Simulation summary

MoN2 in P-6m2 was studied in DFT (PBEsol), where its unit cell volume (3 atoms) equals 27.92 Å³.
Within r2SCAN meta-GGA, MgInF3 in Pm-3m is found to have a unit cell volume (Z = 1) of 67.55 Å³.
Sb2OSSe in C2/m was studied in SevenNet-0+D3(BJ) (machine-learned potential), where its unit cell volume equals 442.2 Å³ and its number of atoms in the cell equals 20.
Within RPBE, HfZrS4 in P-4m2 is found to have a unit cell volume of 127.1 Å³, a number of formula units Z of 1 and a volume per atom of 21.19 Å³.
V5Si3N in P63/mcm was studied in r2SCAN meta-GGA, where its unit cell volume equals 212.2 Å³ and its number of formula units Z equals 2.
Within rVV10, C4Cl3CoO4Si in R3 is found to have a unit cell volume (hexagonal axes, 39 atoms) of 730.0 Å³.
YGaSn in P-62m was studied in DFT (PBEsol), where its unit cell volume (Z = 3) equals 203.0 Å³.
Within MS-PBEl, Nb2Co2SiGe in P-4m2 is found to have a unit cell volume of 88.95 Å³ and a number of formula units Z of 1.
Within r2SCAN meta-GGA, LiH3As2O7 in P-1 is found to have a unit cell volume (Z = 2) of 313.0 Å³ and a volume per atom of 12.04 Å³.
Within r2SCAN+rVV10, Ca3YSb3 in R3c is found to have a unit cell volume (hexagonal axes, 42 atoms) of 1237 Å³.
Heusler HfRu2Sn was studied in PET-OMAD-S (machine-learned potential), where its unit cell volume equals 257.9 Å³ and its number of atoms in the cell equals 16.
Within r2SCAN meta-GGA, NaAg2AlF6 in R-3 is found to have a unit cell volume (hexagonal axes) of 371.1 Å³ and a number of atoms in the cell of 30.
low cristobalite (SiO2) was studied in rigid-ion Morse (force field), where its unit cell volume equals 159.4 Å³, its number of formula units Z equals 4 and its volume per atom equals 13.28 Å³.
Within DFT (PBE), HfN in P63/mmc is found to have a unit cell volume (Z = 2) of 46.98 Å³.
C6H8Cl4Hg2N2 in P-1 was studied in rVV10, where its unit cell volume equals 304.1 Å³ and its number of atoms in the cell equals 22.
Within r2SCAN+rVV10, Al2Hf5N3 in R-3m is found to have a unit cell volume (hexagonal axes, Z = 3) of 440.7 Å³ and a volume per atom of 14.69 Å³.
Hf3CN2 in Immm was studied in DFT (PBE), where its unit cell volume (Z = 2) equals 143.6 Å³.
Within DFT (PBEsol), Hf2Sn in I4/mmm is found to have a unit cell volume of 127.0 Å³ and a number of atoms in the cell of 6.
Within r2SCAN meta-GGA, Co3S4 in Fd-3m is found to have a unit cell volume of 842.8 Å³ and a number of formula units Z of 8.
Within r2SCAN+rVV10, BaPbO2 in C2/c is found to have a unit cell volume (Z = 4) of 312.6 Å³.
SnS2 in Pbcn was studied in AM05, where its unit cell volume (12 atoms) equals 267.3 Å³.
Within r2SCAN meta-GGA, Ti6Zn2AlIn3 in I4mm is found to have a unit cell volume (24 atoms) of 413.0 Å³ and a volume per atom of 17.21 Å³.
Within r2SCAN meta-GGA, Al2CO in I-42d is found to have a unit cell volume of 178.7 Å³ and a number of atoms in the cell of 16.
Within r2SCAN meta-GGA, Hf2NiRuSb2 in I-42d is found to have a unit cell volume of 472.1 Å³, a number of atoms in the cell of 24 and a volume per atom of 19.67 Å³.